{"compound": "AlSnGe2C3N", "space_group": "Pm", "method": "HISS", "cell volume V (8 atoms) [Å³]": 98.82}
{"compound": "Zn₄CdS₃Se₂", "space_group": "No. 107", "method": "DFT-HSE06", "cell volume V [Å³]": 394.5, "number of atoms in the cell": 20}
{"compound": "HfNbCN", "space_group": "No. 123", "method": "DFT-r2SCAN", "cell volume V [Å³]": 45.94, "number of atoms in the cell": 4}
{"compound": "Cs₂Pt₃O₈", "space_group": "No. 12", "method": "DFT-r2SCAN", "cell volume V (Z = 2) [Å³]": 449.0}